Computed values

- SnGa2Pd3Sr3 [Ima2, no. 46]: optB88-vdW (remark: doubtful: it includes the strain energy of another functional's geometry) formation energy -0.63 eV/atom
- Zr3InS6 [R-3, no. 148]: r2SCAN+rVV10 formation energy -1.59 eV/atom
- Ir2Ti2SiGe [Pmn21, no. 31]: DFT-r2SCAN formation energy -0.92 eV/atom
- Ni3Nb [P63/mmc, no. 194]: DFT-r2SCAN formation energy -0.27 eV/atom; vs observed: Ni3Nb (δ): formation enthalpy = -130 kJ/mol
- TmAsS [Pnma, no. 62]: DFT-r2SCAN formation energy -1.77 eV/atom
- GdNi2Si2 [I4/mmm]: DFT-r2SCAN formation energy -0.84 eV/atom
- NpAc3Rb4Te8 [R-3m, no. 166]: r2SCAN+rVV10 formation energy -1.67 eV/atom
- Ba2InTaO6 [Fm-3m]: DFT-r2SCAN formation energy -2.98 eV/atom
- Ba6P2NS [P21/c, no. 14]: r2SCAN+rVV10 formation energy -1.25 eV/atom
- SnCuNi2 [P4/mmm, no. 123]: OFR2 formation energy -0.11 eV/atom
- WV8Ta3 [P3m1, no. 156]: DFT-r2SCAN formation energy -0.13 eV/atom
- nickel orthovanadate [Cmce, no. 64]: DFT-r2SCAN formation energy -1.97 eV/atom